{"formula": "Cd3TeO5", "sg": "P21", "xc": "r²SCAN+rVV10", "unit-cell volume [Å³]": 247.5, "number of formula units Z": 2}
{"formula": "Ga2SiSe", "sg": "I-42d", "xc": "PBE", "cell volume V [Å³]": 384.0, "number of atoms in the cell": 16}
{"formula": "Zn3STe2", "sg": "C222", "xc": "PET-MAD-S 1.6 (machine-learned potential)", "unit cell volume (24 atoms) [Å³]": 607.0}
{"formula": "GeSn2N4", "sg": "P21/m", "xc": "SCAN", "unit cell volume [Å³]": 213.6, "number of atoms in the cell": 14}
{"formula": "NaBrF2", "sg": "P63/mmc", "xc": "PET-MAD-S 1.6 (machine-learned potential)", "cell volume V (Z = 2) [Å³]": 145.1}
{"formula": "La3Cu2AgIn3", "sg": "P-62m", "xc": "r2SCAN", "cell volume V (9 atoms) [Å³]": 219.0, "volume per atom [Å³]": 24.33}
{"formula": "rock-salt SrSe", "sg": "Fm-3m", "xc": "r²SCANh", "unit cell volume [Å³]": 246.2, "number of atoms in the cell": 8, "volume per atom [Å³]": 30.78}
{"formula": "Sc3BTl", "sg": "Pm-3m", "xc": "optB88-vdW", "cell volume [Å³]": 102.1, "number of atoms in the cell": 5, "volume per atom [Å³]": 20.41}
{"formula": "CoTiW2S6", "sg": "P63", "xc": "r²SCAN+rVV10", "cell volume V (20 atoms) [Å³]": 326.8, "volume per atom [Å³]": 16.34}
{"formula": "Hf2TcAl", "sg": "P4/mmm", "xc": "r2SCAN", "cell volume [Å³]": 71.76, "number of formula units Z": 1}
{"formula": "CoFe", "sg": "P-6m2", "xc": "PBEsol", "unit cell volume [Å³]": 19.65, "number of formula units Z": 1, "volume per atom [Å³]": 9.823}
{"formula": "CsLiPb2Te3", "sg": "R3m", "xc": "r2SCAN", "volume of the unit cell (hexagonal axes, Z = 3) [Å³]": 768.4}
{"formula": "TbMnWO6", "sg": "P1", "xc": "r²SCAN+U", "cell volume V [Å³]": 222.7, "number of atoms in the cell": 18}
{"formula": "CoGeS4", "sg": "C2/m", "xc": "r²SCAN+rVV10", "unit-cell volume (Z = 4) [Å³]": 498.2, "volume per atom [Å³]": 20.76}
{"formula": "WPd7", "sg": "I4/mmm", "xc": "PBEsol", "volume of the conventional unit cell [Å³]": 233.3, "number of formula units Z": 2, "volume per atom [Å³]": 14.58}
{"formula": "In4GaAs5", "sg": "I-4", "xc": "r2SCAN", "cell volume V (20 atoms) [Å³]": 544.7}